Computed values

Q: What does r2SCAN+rVV10, harmonic give for KNaAl2Se4 [I422] (element: Na)?
A: The ratio of the lowest phonon gap's upper edge to its lower (1 if there is no gap) by r2SCAN is 1.37, the zero-point energy by r2SCAN is 32.2 meV per atom, the vibrational entropy at 298 K by r2SCAN is 288.0 J/(mol K), the mean frequency of Na's vibrations by r2SCAN is 83 cm⁻¹ and the mean force constant of Na by r2SCAN is 13 N/m.

Q: What does PET-OMAD-S (machine-learned potential) give for nickeline (NiAs) [P63/mmc] (at 4 GPa)?
A: The lowest optical phonon at the zone centre (negative if imaginary) is 141.1 cm⁻¹, the mean linear thermal expansion coefficient at 300 K is 12.69 10⁻⁶/K, the mean Grüneisen parameter at 300 K is 2.126, the heat capacity at constant pressure at 300 K is 47.88 J/(mol K) and the entropy at 298.15 K is 65.84 J/(mol K).
As measured, NiAs (P63/mmc) at ambient pressure has a standard entropy of 45.4 J/(mol K) (298.15 K).

Q: What does PBEsol give for CaPd5 [P6/mmm]?
A: The lowest optical phonon at the zone centre (negative if imaginary) is 53.13 cm⁻¹, the mean linear thermal expansion coefficient at 300 K is 10.02 10⁻⁶/K, the mean Grüneisen parameter at 300 K is 1.767, the heat capacity at constant pressure at 300 K is 148.92 J/(mol K) and the entropy at 298.15 K is 230.40 J/(mol K).

Q: What does PBEsol give for Li2MgTl [Fm-3m]?
A: The lowest optical phonon at the zone centre (negative if imaginary) is 133.6 cm⁻¹, the mean linear thermal expansion coefficient at 300 K is 35.77 10⁻⁶/K, the mean Grüneisen parameter at 300 K is 1.605, the heat capacity at constant pressure at 300 K is 95.56 J/(mol K) and the entropy at 298.15 K is 132.28 J/(mol K).